DFT results

Sr-Mg-Ga compound SrMg4Ga [Cmcm, orthorhombic], (100) facet, SrMg4Ga-terminated, with SrMg4Ga beneath
functional: DFT (r2SCAN)
isotropic part of the surface stress tensor (positive for tension): 0.5 N/m

Ca3P2 [Ia-3], at 600 K
functional: r2SCAN+rVV10
third-order anharmonic force in classically sampled thermal configurations as a percent of the harmonic force: 26
percentage share of four-phonon interactions in the scattering of heat-conducting phonons: 6
off-diagonal contribution to lattice thermal conductivity in percent: 20

Nb5C4N [R-3m, rhombohedral]
functional: DFT-PBEsol
cell volume per atom: 10.9 A^3/atom

Ba-Sr-Ca compound Ba3Sr2Ca [Cmmm, orthorhombic]
functional: PET-OMAD-S (machine-learned potential)
ΔHf: 0.02 eV per atom

Ag3PSe4 [Pmn21, orthorhombic], free holes
functional: r2SCAN + SOC
remark: The undoped crystal's own electrons and holes change the coefficient by 10 μV/K or more up to 10¹⁹ per cm³ at 900 K, and the second set's often at heavier doping and lower temperature too. Those values hang on the gap, and on giving electrons and holes the same relaxation time. r2SCAN usually makes a gap too narrow. HSE06 gives these bands a gap of 1.40 eV
peak thermoelectric power factor per relaxation time at 300 K: 13 ×10¹⁰ W/(m K² s)
peak thermoelectric power factor per relaxation time at 600 K: 27 ×10¹⁰ W/(m K² s)
peak thermoelectric power factor per relaxation time at 900 K: 33 ×10¹⁰ W/(m K² s)

PaHTeSe [R3m, rhombohedral]
functional: r2SCAN+rVV10 shifted to the HSE06 gap
long-wavelength limit of the optical refractive index n∞: 3.20
ion-clamped dielectric constant: 10.2
refractive index at 589 nm: 4.42
long-wavelength birefringence: 0.249
birefringence (λ = 589 nm): 0.529
direct-transition absorption onset at α = 1 × 10⁴ cm⁻¹: 2.06 eV

Li2BaBe4O6 (lithium barium beryllium oxide) [P4/ncc, tetragonal]
functional: DFT (r2SCAN)
Ba 5p orbital occupancy per atom: 5.8
mean energy of the filled barium 5p states measured from the valence band edge: -10.65 eV
O 2p orbital occupancy per atom: 5.1
mean energy of the filled oxygen 2p states measured from the valence band edge: -2.08 eV

CaMg30NiO32 [P4/mmm]
functional: r2SCAN+U
electric field gradient Vzz at Ca: 0.47 ×10²¹ V/m²
ηQ(Ca): 0.00
size of the Ca NMR quadrupolar coupling CQ: 0.459 MHz
highest-frequency Ca NQR line: 0.098 MHz
electric field gradient Vzz at Ni: -5.96 ×10²¹ V/m²
ηQ(Ni): 0.00

cubic perovskite SrTiO3
functional: r2SCAN + SOC
spin-orbit split-off energy: 0.018 eV
spin-splitting energy ΔE (VB): 0.00 meV
valence-band spin-splitting constant: 0.00 eV Å
conduction-band spin-orbit splitting ΔSO: 0.029 eV
SOC-induced conduction-band spin splitting: 0.00 meV

Y-Ir-Au compound Y3Ir2Au [P4/mmm, tetragonal]
functional: DFT (r2SCAN)
real part of the dielectric function at 633 nm: -6.7
optical dielectric constant (imaginary part, 633 nm): 9.8

Zn-In-Ga compound Zn2InGa4 [Immm, orthorhombic]
functional: DFT (r2SCAN)
absorption cross section per unit volume of a small sphere in water from 400 to 700 nm: 4.1 μm²/μm³
absorption cross section per unit volume of a small sphere in water from 700 to 1350 nm: 1.3 μm²/μm³

pyrochlore Sm2Zr2O7, (111) facet
functional: DFT (r2SCAN)
remark: may be polar
surface energy γ: 1.63 J/m^2